{"formula": "CaMg₂AlN₃ (calcium magnesium aluminum nitride)", "sg": "P6₃mc, no. 186", "xc": "r²SCAN+rVV10", "unit cell volume (14 atoms) [Å³]": 173.7}
{"formula": "Sr₂ZrTiO₆ (strontium zirconium titanium oxide)", "sg": "Fm3̄m, no. 225", "xc": "PET-OMat-S+D3(BJ) (machine-learned potential)", "cell volume V [Å³]": 524.0, "number of formula units Z": 4}
{"formula": "monoclinic Ga₂Se₃", "xc": "DFT (PBEsol)", "conventional cell volume (20 atoms) [Å³]": 486.5}
{"formula": "CdGa2GeO6", "sg": "C2/c", "xc": "DFT (r2SCAN)", "conventional cell volume (40 atoms) [Å³]": 513.3, "volume per atom [Å³]": 12.83}
{"formula": "Hf-Fe-Pt compound Hf₄FePt", "sg": "P4/mcc, no. 124", "xc": "DFT (PBEsol)", "cell volume (Z = 2) [Å³]": 222.1}
{"formula": "ZrSi", "sg": "P63/mmc", "xc": "DFT (PBEsol)", "unit-cell volume [Å³]": 95.70, "number of atoms in the cell": 4}
{"formula": "LaMgAuP₂ (lanthanum magnesium gold phosphide)", "sg": "P3m1, no. 156", "xc": "DFT (r2SCAN)", "volume of the conventional unit cell (Z = 1) [Å³]": 108.9, "volume per atom [Å³]": 21.78}
{"formula": "CaCu5", "sg": "P6/mmm", "xc": "SCAN", "volume of the unit cell (6 atoms) [Å³]": 87.08}
{"formula": "Cd3Be2Se5", "sg": "Imm2", "xc": "DFT (r2SCAN)", "conventional cell volume [Å³]": 469.8, "number of formula units Z": 2, "volume per atom [Å³]": 23.49}
{"formula": "BaCaHfZrO6", "sg": "I-4", "xc": "DFT (PBEsol)", "unit cell volume [Å³]": 273.4, "number of formula units Z": 2, "volume per atom [Å³]": 13.67}
{"formula": "Ti-Ta-Nb-Co compound Ti₂TaNbCo₈", "sg": "P3m1, no. 156", "xc": "PET-OMat-S (machine-learned potential)", "unit cell volume [Å³]": 149.1, "number of formula units Z": 1, "volume per atom [Å³]": 12.42}
{"formula": "ScNb3", "sg": "P2/m", "xc": "DFT (PBE)", "conventional cell volume (4 atoms) [Å³]": 77.01}